First-principles data

DFT-r2SCAN predicts that GdNi2Ga3 (P6/mmm) has a mean Bader effective charge Q_B of Gd of 1.53 e, a mean Bader effective charge Q_B of Ni of -0.51 e and a mean Bader effective charge Q_B of Ga of -0.17 e. DFT-r2SCAN gives Sc4Ir2Zn (R-3m) an abs. cross section per particle volume (small sphere in water, 400–700 nm) of 16 μm²/μm³ and an abs. cross section per particle volume (small sphere in water, 700–1350 nm) of 7.2 μm²/μm³. DFT-HSE06 predicts that GaRuO4 (I41md) has a cell volume per atom of 10.2 Å³ per atom. DFT-r2SCAN predicts that BO (Immm) has an E_form of -1.91 eV atom⁻¹.